Simulation summary

- sodium electro-sodalite (Na4Al3Si3O12): r²SCAN B 30.3 GPa
- Pd2InSi (P21/c): r²SCAN In-site Vzz -8.02 ×10²¹ V/m², EFG asymmetry parameter η at the In site 0.60, size of the In NMR quadrupolar coupling CQ 150 MHz, highest NQR transition frequency for In 24.2 MHz, Si-site Vzz 3.19 ×10²¹ V/m², EFG asymmetry parameter η at the Si site 0.54
- a-ZrSiO (atomic ratio Zr:Si:O = 16.7:16.7:66.7), Nb_Zr: HSE06 (remark: this method missed its lab check; a learned potential made the glass) trap level σ over sites (vertical transition +1 → 0, energies from Ev) 0.45 eV, trap level σ over sites (vertical transition 0 → +1, energies from Ev) 0.45 eV, trap level σ over sites (vertical transition -1 → 0, energies from Ev) 0.22 eV
- orthorhombic CaTiO3 (Pnma), O 1s core level, reference: IrO2, in space group 136: r²SCAN binding energy relative to the valence band maximum 527.40 eV, shift in binding energy -2.60 eV, core-level shift in the initial-state approximation -3.79 eV, final-state screening contribution to the chemical shift 1.19 eV